First-principles data

Calculations on Zn3STeSe (Cc) with Stillinger-Weber (force field) yield a unit cell volume of 569.7 Å³, a number of atoms in the cell of 24 and a volume per atom of 23.74 Å³.
With BEEF-vdW, we obtain for CaNdTl2 (P4/mmm) a unit cell volume (Z = 1) of 122.7 Å³ and a volume per atom of 30.67 Å³.
With vdW-DF-cx, we obtain for Pt4O4SeS3 (P3m1) a unit cell volume (Z = 1) of 169.4 Å³.
With HSE06+D3, we obtain for α-lead monoxide (P4/nmm) a unit cell volume of 76.44 Å³ and a number of formula units Z of 2.
Calculations on LiN3 (lithium azide) (C2/m) with r2SCAN yield a unit cell volume (8 atoms) of 85.52 Å³.
Calculations on Sc3AlB2N6 (Amm2) with rev-vdW-DF2 yield a unit cell volume of 272.8 Å³ and a number of formula units Z of 2.
Calculations on ZrNbO4 (zirconium niobium oxide) (C2/m) with MACE-MPA-0 (machine-learned potential) yield a unit cell volume (24 atoms) of 334.4 Å³.
With rev-vdW-DF2, we obtain for HfO2 (P42/nmc) a unit cell volume of 65.95 Å³, a number of atoms in the cell of 6 and a volume per atom of 10.99 Å³.
Calculations on Si5CGe4 (Cm) with PBEsol yield a unit cell volume (20 atoms) of 374.5 Å³.
Calculations on PbCl2 (lead(II) chloride) (P63mc) with rVV10 yield a unit cell volume (Z = 2) of 173.4 Å³.
Calculations on La4AgAl intermetallic (P4/mmm) with PBEsol yield a unit cell volume (6 atoms) of 170.1 Å³.
With MS-B86bl, we obtain for CaPbHfZrO6 (Cm) a unit cell volume of 274.5 Å³ and a number of formula units Z of 2.